V2MnLi2S6 (C2/m); r2SCAN meta-GGA; calculated energy gap E_g in the insulating spin channel 1.33 eV
GeSi2 (P3m1), -1.2% uniaxial strain along [0001]; GFN1-xTB (tight binding); atomic volume 22.6 Å³/atom
SnAu2BaS4 (Pban); HSE06 hybrid DFT; calculated smallest direct gap 2.51 eV
AlWMo4 (C2/m), ε_biax = -2% in the (001) plane; HSEsol+SOC; DOS within ~0.2 eV of E_F 0.404 states/eV per atom
Pt6In5B2 (P-62m); r2SCAN meta-GGA; reflectance dip wavelength 630 nm; reflectivity at the bottom of the spectral dip 48 %
Ag6GeO4(SO4) (I41/amd); r2SCAN meta-GGA; G 21 GPa; modulus of elasticity in tension 59 GPa
Am2I5 (P21/m); r²SCAN+rVV10; atomic volume 39.8 Å³/atom
ordered Ga0.5Al0.5Se0.5S0.5 (P3m1), under biaxial strain of -3% in the (0001) plane, other dimensions fixed; HSE06+D3(BJ); calculated smallest direct gap 3.156 eV
olivine Mn2GeS4, T/K = 300; r2SCAN meta-GGA; lattice thermal conductivity 2.4 W m⁻¹ K⁻¹; lattice thermal conductivity without isotope scattering 2.4 W m⁻¹ K⁻¹; κ_lat (grain size 100 nm) 1.7 W m⁻¹ K⁻¹; lattice thermal diffusivity 1.3 mm²/s; C_V/V 1.86 MJ/(m³ K); heat-capacity-weighted phonon–phonon linewidth in per cent of frequency 3.1
paraelectric antimony sulfide iodide; r²SCAN+rVV10; electron effective mass along the b axis 0.22 m_e; electron effective mass along the c axis 0.37 m_e; electron effective mass along the a axis 2.3 m_e
Ag5Au2Zn5 (C2/m); r2SCAN meta-GGA; plasma frequency 7.53 eV; √⟨v_F²⟩ 12.0 ×10⁵ m/s; bulk resistivity × electron mean free path 10.9 ×10⁻¹⁶ Ω m²; lowest plasma frequency ω_p 6.74 eV; largest principal value of ω_p 7.96 eV; resistivity–mean free path product along the best axis 9.97 ×10⁻¹⁶ Ω m²
TiY4O4Se4 (C2/m); r²SCAN + spin-orbit coupling (remark: The undoped crystal's own electrons and holes change the coefficient by 10 μV/K or more up to 10¹⁸ per cm³ at 600 K and up to 10²⁰ at 900 K, and the second set's often at heavier doping and lower temperature too. Those values, of which some even have their sign reversed, hang on the gap, and on giving electrons and holes the same relaxation time. r2SCAN usually makes a gap too narrow. HSE06 gives these bands a gap of 1.18 eV); thermopower S (undoped, best-conducting direction, 600 K) -302 μV/K; thermopower S (undoped, best-conducting direction, 900 K) -254 μV/K; thermoelectric power of the undoped crystal along its second-best conducting axis at 600 K 504 μV/K; thermoelectric power of the undoped crystal along its second-best conducting axis at 900 K 418 μV/K; intrinsic Seebeck coefficient along the least conductive principal axis at 600 K 547 μV/K
gadolinium vanadate (P4/nbm); r2SCAN meta-GGA; lowest zone-center optical phonon frequency (negative if imaginary) 104.1 cm⁻¹
Ni3CoScAs4 (Pm); r²SCAN+rVV10; atomic volume 14.9 Å³/atom
ordered In0.75Ga0.25P0.75As0.25 (P3m1), V_P[0] (next to 4 In), 32 atoms per supercell, pure elements as reference; MS0 (remark: doubtful: it includes the strain energy of another functional's geometry); defect formation enthalpy ΔH_f 2.51 eV
tetragonal strontium tungstate, r2SCAN-optimized structure; LC-ωPBE; calculated bandgap energy 11.76 eV
CuPt2Ni9 (P4/mmm); r2SCAN meta-GGA; nearest-neighbour Ni–Cu distance 2.47 Å; shortest Ni–Ni distance 2.47 Å; nearest-neighbour Ni–Pt distance 2.55 Å
Sn2Al3AuCa3 (P-62m); r2SCAN meta-GGA; C11 108 GPa; C12 35.4 GPa; C13 31.5 GPa; C33 127 GPa; C44 56.4 GPa
RuAlBa2O6 (Fm-3m); r²SCAN + spin-orbit coupling; MAE/V 0.26 MJ/m³; anisotropy energy E_ani 0.20 meV per magnetic atom
Fm-3m MgO(100) deposited on I4/mmm Ca4P2O(001), coincidence cell 2; r²SCAN+rVV10; work of separation per unit area 0.673 J m-2; minimum interfacial distance 2.40 Å; interface dipole -0.439 eV
LuYO4 (Cm); r2SCAN meta-GGA; vibrational free energy at 50 K 64 meV atom⁻¹; vibrational free energy at 100 K 62 meV atom⁻¹; vibrational free energy at 200 K 54 meV atom⁻¹; vibrational free energy at 298 K 37 meV atom⁻¹; vibrational free energy at 600 K -50 meV atom⁻¹; vibrational free energy at 1000 K -222 meV atom⁻¹
TlKSiTe2Se (C2/m); r²SCAN+rVV10; energy above the ground-state hull 40 meV atom⁻¹; crystal binding energy relative to isolated atoms 3.24 eV atom⁻¹; D_calc 4.95 g/cm³; formation enthalpy with spin-orbit coupling -0.577 eV atom⁻¹
amorphous Si35Ge34Te31; r²SCAN+rVV10 (remark: a learned potential made the glass; its conductivities tend to be high); minimum thermal conductivity κ_min at 300 K from the Cahill model 0.46 W m⁻¹ K⁻¹; Cahill-Pohl lower limit to the thermal conductivity at high T 0.48 W m⁻¹ K⁻¹; speed of sound (longitudinal) 3.63 km/s; transverse acoustic velocity 2.11 km/s
Sn2MgI6 (C2/m); HLE17; calculated bandgap energy 2.85 eV
Hg5RbBr11 (C2/m); HSE06 hybrid DFT; calculated bandgap energy 3.20 eV
RhZnCuF6 (P4_2nm); r2SCAN meta-GGA; per-axis rms displacement of Cu atoms from equilibrium at 298 K 0.105 Å; per-axis rms displacement of Zn atoms from equilibrium at 298 K 0.093 Å; per-axis rms displacement of Rh atoms from equilibrium at 298 K 0.079 Å; per-axis rms displacement of F atoms from equilibrium at 298 K 0.117 Å
BeHg2Te3 (Cmc2_1), N_Te, on the 4a site, fractional coordinates 0, 0.37, 0.84; HSE06 hybrid DFT; acceptor ionization energy (0/-1) 0.02 eV; charge-state transition level (0/-1) under the CBM 1.20 eV
NbMgSr2O6 (Fm-3m); r2SCAN meta-GGA; average net Bader charge per Sr atom 1.64 e; average net Bader charge per Mg atom 1.76 e; average net Bader charge per Nb atom 2.85 e; average net Bader charge per O atom -1.32 e
SnNi4Ca2As3 (P-4m2); r2SCAN meta-GGA; Ca 3d PDOS at E_F (states/eV/Ca atom) 0.31; Ni 3d PDOS at E_F (states/eV/Ni atom) 0.74; Sn 5s PDOS at E_F (states/eV/Sn atom) 0.10; Sn 5p PDOS at E_F (states/eV/Sn atom) 0.29; As 4s PDOS at E_F (states/eV/As atom) 0.050; As 4p PDOS at E_F (states/eV/As atom) 0.43
yttrium oxytelluride (I4/mmm); r²SCAN shifted to the HSE06 gap; refractive index extrapolated to infinite wavelength 2.50; ε_∞ 6.27; n at 589 nm 2.68; long-wavelength birefringence 0.245; birefringence (λ = 589 nm) 0.349; energy at which direct absorption first reaches 1 per micrometre 3.03 eV
Bi3LuO6 (R-3); HSE06 hybrid DFT; calculated smallest direct gap 3.68 eV; D_calc 8.68 g/cm³
Co6Ti2ZrSc3 (Cmmm); DFT-LDA (remark: doubtful: it includes the strain energy of another functional's geometry); formation energy per atom -0.37 eV atom⁻¹